Calculated properties

Calculations on a N-on-O substitution (NO) in 2H delafossite CuInO2 with HSE06 (remark: further charges may be stable) yield a transition level above valence band (0/-1) of 0.57 eV and a transition level below conduction band (0/-1) of 1.11 eV.